Simulation summary

* RuPt (Pmmn, #59), 99Ru nuclear gamma resonance (NGR) spectrum: r²SCAN Ru Mössbauer isomer shift with respect to ruthenium metal -0.16 mm/s, eQV_zz(Ru) 0.03 mm/s, ruthenium electric field gradient (Vzz) 0.41 ×10²¹ V/m², asymmetry parameter η of the Ru EFG tensor 0.51
* Na2BeSiO4 (P21/c, #14), native Si interstitial, at the allowed chemical potentials that minimize its formation energy: r²SCAN with HSE06 band edges E_form (EF at midgap) 4.15 eV
* TbCuB5O10 (Ibam, #72), at a temperature of 600 K: r²SCAN frequency at 50% cumulative lattice thermal conductivity 99 1/cm, frequency at 90% cumulative lattice thermal conductivity 715 1/cm
* BaP10 (Cmc21, #36): r²SCAN rms vibrational amplitude of barium along a single axis at T = 0 K 0.047 Å, rms vibrational amplitude of phosphorus along a single axis at T = 0 K 0.053 Å